Computed values

Task: estimate the r2SCAN+U result for Ti2SnTaO8 (Cmmm, No. 65).
Answer: distance to the convex hull 66 meV per atom, mass per unit volume 6.41 g/cm^3 and E_form (SOC) -2.894 eV/atom

Q: What does r2SCAN+rVV10 give for NpPd2Sb (P2_1/c, No. 14)?
A: The computed band gap Eg is 0.00 eV.

Task: estimate the r2SCAN result for Ni5Si (Cmmm).
Answer: pressure dependence ∂νi/∂P of the highest-frequency vibration 2.9 cm-1/GPa, mode Grüneisen parameter of the highest-frequency phonon 1.98, lowest mode Grüneisen constant from 50 cm-1 upwards 1.81 and B0 227 GPa

Q: What does r2SCAN give for YRu3B2 (P6/mmm)?
A: The mass per unit volume is 8.76 g/cm^3, the cohesive energy per atom is 6.40 eV/atom and the N(EF) is 0.599 per eV per atom.

Task: estimate the r2SCAN result for the (010) surface plane of Y2SiO4S (Pbcm, No. 57) (outermost layer Y, subsurface 2 O, from the bulk band edges).
Answer: surface ionisation energy 4.51 eV

Experiment gives CdS (F-43m) a band gap of 2.31 eV (zincblende), a band gap of 2.42 eV (sphalerite, 298 K) and a density of 4.82 g/cm³ (cubic).
Q: What does HSE06+D3 give for hawleyite (CdS)?
A: The computed direct gap Eg^dir is 2.19 eV, the computed Eg (with SOC) is 2.17 eV, the mass per unit volume is 4.89 g/cm^3 and the signed distance to the hull of all other phases (positive above) is -378 meV per atom.

Task: estimate the r2SCAN+U result for Ba2FeScO5 (P2_1/m, No. 11).
Answer: computed band gap Eg 2.93 eV

Q: What does r2SCAN give for pseudobrookite Ga2TiO5?
A: The minimum titanium–oxygen bond distance d_min is 1.85 Å and the minimum gallium–oxygen bond distance d_min is 1.90 Å.

Task: estimate the r2SCAN+rVV10 result for cubic TaRuSb(110) on top of orthorhombic Sc2Se3(001).
Answer: work of separation per unit area 1.12 J m⁻², shortest film–substrate distance 2.57 Å and interface dipole -0.234 eV

Task: estimate the r2SCAN result for Hf4CuGa (P4/mcc, No. 124).
Answer: real part ε1 of the complex permittivity for 633 nm light -2.8 and imaginary part of the dielectric constant at a wavelength of 633 nm 15

Task: estimate the r2SCAN result for Sr2Rh5InSi2 (P4/mbm).
Answer: K0 117 GPa

Q: What does r2SCAN+U give for MnCr2F8 (I-42m, No. 121)?
A: The heat capacity per unit mass at constant volume and 298 K is 0.718 J/(g K).

Q: What does r2SCAN give for Y2AgZn4Ga3 (P-4m2, No. 115)?
A: The mean Bader charge on yttrium atoms is 1.69 e, the mean Bader charge on silver atoms is -0.61 e, the mean Bader charge on zinc atoms is -0.29 e and the mean Bader charge on gallium atoms is -0.54 e.

Task: estimate the r2SCAN result for Fe2Ir3Zn (P4/mmm, No. 123).
Answer: real part ε1 of the complex permittivity for 633 nm light 11 and imaginary part of the dielectric constant at a wavelength of 633 nm 29

Task: estimate the r2SCAN+rVV10 result for tetragonal TiAl(101) on top of monoclinic Te2O5(10-1) (remark: this method failed a lab check: work of separation).
Answer: work of separation per unit area 5.11 J m⁻²

Q: What does HSE06 + spin-orbit coupling give for hole transport in In2Te2S (C2/m, No. 12)?
A: The S (900 K, doping 1e+18 cm⁻³) is 638 μV/K, the S (900 K, doping 1e+19 cm⁻³) is 440 μV/K, the S (900 K, doping 1e+20 cm⁻³) is 249 μV/K and the S (900 K, doping 1e+21 cm⁻³) is 96 μV/K.

Q: What does r2SCAN+rVV10 with HSE06 band edges give for Cd on S's site in MgCd4S5 (R3m) (site 3a at 0 0 0.15, in the growth that favours it most)?
A: The E_f(q = +2, EF = E_VBM) is -0.76 eV.

Task: estimate the r2SCAN + spin-orbit coupling result for MoCr2Si6 (C222) (remark: The undoped crystal's own electrons and holes change the coefficient by 10 μV/K or more up to 10¹⁹ per cm³ at 600 K and up to 10²⁰ at 900 K, and the second set's often at heavier doping and lower temperature too. Those values hang on the gap, and on giving electrons and holes the same relaxation time. HSE06 gives these bands a gap of 1.10 eV).
Answer: thermoelectric power of the undoped crystal parallel to the c axis at 300 K 320 μV/K, thermoelectric power of the undoped crystal parallel to the c axis at 600 K 312 μV/K and thermoelectric power of the undoped crystal parallel to the c axis at 900 K 318 μV/K

Q: What does r2SCAN+rVV10 give for K2AlBr5 (I4mm, No. 107)?
A: The distance to the convex hull is 75 meV per atom, the cohesive energy per atom is 3.22 eV/atom and the mass per unit volume is 3.13 g/cm^3.

Task: estimate the r2SCAN+rVV10 result for HfO2–SrO glass (70 mol% HfO2, 30 mol% SrO) (remark: a learned potential made the glass; this method failed its lab check; its conductivities tend to be low).
Answer: κAF at 300 K 0.710 W/(m K) and thermal diffusivity at 300 K 0.309 mm²/s

Task: estimate the PET-MAD-S 1.6+D3(BJ) (machine-learned potential) result for AlIn5Ga2Te2Se6 (Pm).
Answer: Voigt–Reuss–Hill shear modulus 16.13 GPa, Hill-averaged Young's modulus 40.75 GPa, highest Gamma-point phonon wavenumber of the calculated cell 373.8 1/cm, enthalpy of mixing ΔH_mix from the R3m end members In3GaTeSe3 and Al3GaTeSe3 -2.281 meV per atom and ν (Hill average) 0.264

Task: estimate the r2SCAN result for HfCoBC (P4/nmm, No. 129).
Answer: K0 252 GPa

Q: What does r2SCAN give for Er2Ru3Ge5 (Ibam, No. 72)?
A: The K0 is 152 GPa.

Task: estimate the LDA result for TaPd (P4/mmm).
Answer: lowest Γ-point phonon frequency excluding acoustic modes (imaginary reported as negative) 131.8 1/cm